{"formula": "cubic AlNiCoTi", "sg": "F-43m, no. 216", "xc": "r²SCAN", "largest atomic moment [μB]": 1.38, "magnetisation [T]": 0.46, "size of the spin polarisation at Fermi level [%]": 96, "lead of parallel spins over the best other order [meV per magnetic atom]": 32.3}
{"formula": "orthorhombic ScSrO", "sg": "Cmcm, no. 63", "xc": "r²SCAN", "remark": "the magnetic order is undecided", "largest atomic moment [μB]": 0.08, "magnetisation [T]": 0.05, "size of the spin polarisation at Fermi level [%]": 24}
{"formula": "orthorhombic Ga₂Co₃Fe₃", "sg": "Pmmm, no. 47", "xc": "r²SCAN", "largest atomic moment [μB]": 2.95, "magnetisation [T]": 1.50, "size of the spin polarisation at Fermi level [%]": 12, "lead of parallel spins over the best other order [meV per magnetic atom]": 97}
{"formula": "GdIrSi3", "sg": "I4mm", "xc": "r²SCAN", "largest atomic moment [μB]": 7.04, "magnetisation [T]": 0.00, "size of the spin polarisation at Fermi level [%]": 0.00, "lead of parallel spins over the best other order [meV per magnetic atom]": -7}
{"formula": "orthorhombic Al₂₄Sc₇SbN₃₂", "sg": "Cmm2, no. 35", "xc": "r2SCANh", "remark": "the magnetic order is undecided", "largest atomic moment [μB]": 0.24, "magnetisation [T]": 0.03}
{"formula": "monoclinic Ni₄FeTa₂", "sg": "C2/m, no. 12", "xc": "r²SCAN", "largest atomic moment [μB]": 2.13, "magnetisation [T]": 0.23, "size of the spin polarisation at Fermi level [%]": 26, "lead of parallel spins over the best other order [meV per magnetic atom]": 33}
{"formula": "monoclinic Zr₁₀Cu₄Lu₅N₂₀", "sg": "C2/m, no. 12", "xc": "r²SCAN", "remark": "the magnetic order is undecided", "largest atomic moment [μB]": 0.11, "size of the spin polarisation at Fermi level [%]": 52}
{"formula": "monoclinic RuTiSr₂O₆", "sg": "C2/m, no. 12", "xc": "r²SCAN", "largest atomic moment [μB]": 1.12, "magnetisation [T]": 0.19, "size of the spin polarisation at Fermi level [%]": 100, "lead of parallel spins over the best other order [meV per magnetic atom]": 67}